Computed values

Q: What does MACE-MPA-0 (machine-learned potential) give for CoPdZn2N (P4/mmm) (remark: without LO-TO splitting)?
A: The highest zone-center phonon is 755 cm-1.

Task: estimate the GAM result for LiAg2TlSe2 (P-3m1) (remark: without LO-TO splitting).
Answer: highest zone-center phonon 233 cm-1

Q: What does PET-MAD-S 1.6 (machine-learned potential) give for Ti2Mo5 (R-3m) (remark: without LO-TO splitting)?
A: The highest zone-center phonon is 270 cm-1.

Q: What does PBEsol give for SnCd3S4 (Pm) (remark: without LO-TO splitting)?
A: The highest zone-center phonon is 303 cm-1.